Calculated properties

Ca4 Fe1 O24 Si8 Zn3 in P1, no. 1 by r2SCAN+U => incompressibility 118 GPa
NaFeH3 in P63/mmc, Li substituting for Fe, 1 in 6 by DFT-PBEsol => average DOS within approximately ±0.4 eV of the Fermi level 0.272 states/eV per atom, spin polarisation in the vicinity of the Fermi level -83.55 %, cell spin magnetic moment 9 μB, maximum spin magnetic moment on a single atom 2.691 μB
Cr1 O6 Sr1 Te1 in P312, no. 149 by DFT-HSE06 => calculated direct band gap 2.92 eV
sulvanite-type Cu3TaSe4 in P-43m, at 600 K by DFT-r2SCAN => ω at 50% κph accumulation 29 cm⁻¹, ω at 90% κph accumulation 56 cm⁻¹
Cr1 Sn4 in Im-3m, no. 229 by DFT (LDA) (remark: without LO-TO splitting) => highest optical phonon frequency at Γ 253 cm⁻¹
ordered W0.5Mo0.5SeTe in Cm, no. 8, two-dimensional (2D) nanosheet, 3L by HSE06+D3 => cleavage energy 0.35 J m⁻²
AuCl3 in P21/c by r2SCAN+SOC => energy separation of the spin-split valence bands 0.00 meV, k-linear spin-splitting coefficient of the valence band 0.00 eV Å, spin-splitting energy ΔE (CB) 0.00 meV, spin-splitting parameter α of the conduction band 0.00 eV Å
O6 Ru1 Sb1 Tl1 in P312, no. 149 by DFT-r2SCAN => magnetisation μ0M 0.21 T, DOS spin polarization at EF -93 %
Al1 N4 Zr6 in Cmcm, no. 63 by r2SCAN+rVV10, for the best-conducting or the mean polarisation (remark: above a zero of ε1 at 0.83 eV that is too damped to count) => lowest plasmon energy ħω_p (highest-conductivity or averaged polarization) 15.58 eV
Ca1 O3 Zn2 in Immm, no. 71 by optB88-vdW => electron band mass 0.28 m_0
N3 Na1 Si2 in Cmc21, no. 36 by AFQMC on cohesion (with the RPA's size correction) => AFQMC cohesive energy 5.41 eV per atom, correlation share of E_coh 38 %
ordered Sn1.5GeSi0.5N4 in R3m, no. 160, pressurized to 3 GPa by DFT-PBEsol => lowest q = 0 optical phonon frequency ν_opt (minus sign if imaginary) 90.43 cm⁻¹, average lattice thermal conductivity at room temperature 22.80 W m⁻¹ K⁻¹, lattice thermal conductivity perpendicular to the c axis at room temperature 21.62 W m⁻¹ K⁻¹, κph ∥ c at room temperature 25.15 W m⁻¹ K⁻¹, directionally averaged lattice thermal conductivity at room temperature without isotope scattering 23.73 W m⁻¹ K⁻¹